Compound; Symmetry; Theory; Result
tetragonal S1 Sc5 Se4; #87; r²SCAN; "unit cell volume 398.0 Å³; number of formula units Z 2; volume per atom 19.90 Å³"
monoclinic La2 Rh2 Zn1; #15; r2SCAN+rVV10; unit-cell volume (Z = 4) 433.0 Å³
monoclinic Au1 Br2 Cl1 K4; #10; r²SCAN; "unit cell volume 280.9 Å³; number of atoms in the cell 8"
rhombohedral Ni1 Pd2 Sn4; #166; MACE-MPA-0 (machine-learned potential); "unit-cell volume (hexagonal axes) 442.6 Å³; number of formula units Z 3; volume per atom 21.07 Å³"
orthorhombic Cu1 N3 Zr2; #62; r²SCAN; "cell volume 317.8 Å³; number of formula units Z 4; volume per atom 13.24 Å³"
monoclinic lithium metahafnate (Li2HfO3); #12; r2SCAN+rVV10; "unit cell volume 240.2 Å³; number of atoms in the cell 24"
tetragonal Co1 Ga1 Ni2; #123; LDA; "unit cell volume 42.84 Å³; number of atoms in the cell 4; volume per atom 10.71 Å³"
rhombohedral Cr1 Fr1 Te2; #166; GGA-PBEsol; "volume of the conventional unit cell (hexagonal axes) 380.7 Å³; number of atoms in the cell 12"
orthorhombic sodium zirconium oxide (Na2ZrO3); #65; MACE-MPA-0 (machine-learned potential); "volume of the conventional unit cell 161.6 Å³; number of formula units Z 2; volume per atom 13.47 Å³"
ilmenite-type LiTaO3; R-3; MACE-MPA-0 (machine-learned potential); "unit-cell volume (hexagonal axes, 30 atoms) 347.9 Å³; volume per atom 11.60 Å³"
rhombohedral Be1 Cd3 S2 Se2; #160; r2SCAN+rVV10; "unit cell volume (hexagonal axes) 464.5 Å³; number of formula units Z 3"
orthorhombic zirconium monosilicide (ZrSi); #65; GGA-PBE; unit cell volume (4 atoms) 72.97 Å³